First-principles data

MoWSe4 (space group P-6m2, No. 187) was studied in r²SCAN+rVV10, where its B0 equals 51 GPa.